First-principles data

Calculations on orthorhombic NbNiPt (space group Pmmn, orthorhombic) (SL with (m, n) = (2, 2)) with DFT-PBEsol yield an average DOS within approximately ±0.4 eV of the Fermi level of 0.683 states/eV per atom.
With DFT (r2SCAN), we obtain for orthorhombic La2RhIrGe2 (space group Pmc21, orthorhombic) a ΔHf of -0.92 eV per atom.
With HSE06 with spin–orbit coupling, we obtain for tetragonal BaMg4Si3 (space group P4/mmm, tetragonal) a thermoelectric power of the undoped crystal at 300 K with density-of-states scattering of -26 uV/K, a thermoelectric power of the undoped crystal at 600 K with density-of-states scattering of -56 uV/K and a thermoelectric power of the undoped crystal at 900 K with density-of-states scattering of -58 uV/K.
With hybrid DFT (HSE06), we obtain for trigonal CaUNbO6 (space group P-31c, trigonal) a max abs(m) in U atomic spheres of 0.88 μ_B.
Calculations on tetragonal Mn3CoAl4 (space group P4/mmm, tetragonal) with DFT (r2SCAN) yield a modulus of rigidity of 88.2 GPa, a Young's modulus (Y) of 205 GPa, a negative ratio of transverse to axial strain of 0.16, a mass per unit volume of 5.21 g/cm³, a bulk modulus B of 99.8 GPa and a universal anisotropy factor AU of 1.3.
With r2SCAN shifted to the HSE06 gap, we obtain for PrGdCu2O2Se2 (space group P4mm) a static refractive index n(0) of 2.61, an ion-clamped dielectric constant of 6.79, a refractive index at 589 nm of 2.80, a double refraction at long wavelengths of 0.098, an optical birefringence at 589 nm of 0.149 and a photon energy hν at the 1 per micron onset of direct absorption of 2.51 eV.
With r2SCAN+rVV10, we obtain for a-Ga28Ge27Se45 (remark: a learned potential made the glass) a mass density ρm of 4.953 g/cm³, a Young's modulus (Y) of 49.5 GPa, an average CN of 3.37, an average bond distance of 2.470 Å and an energy of formation ΔEf of -0.332 eV per atom.
With DFT (r2SCAN), we obtain for triclinic Rb2Li2GeO4 (space group P-1, triclinic) a C11 of 111 GPa, a C12 of 19.8 GPa, a C13 of 34.8 GPa, a C22 of 93.0 GPa, a C23 of 34.5 GPa and a C33 of 60.4 GPa.